Simulation summary

formula; space group; case; theory; remark; calculated smallest direct gap [eV]
beta-lead dioxide; -; (110)-plane biaxial strain: +0.5%; HSE12s; doubtful: the gap is so narrow that the bands may be crossed or inverted; 0.350
Tl2SnZn2Te4; C2/m; -; HSE06; -; 1.297
HgSrBaGe; F-43m; with the lattice vectors of BaSrHgSn; sX-LDA; doubtful: the gap is so narrow that the bands may be crossed or inverted; 0.467
CSe; Pnma; at 0.5 GPa; r²SCAN+D3(BJ); -; 2.483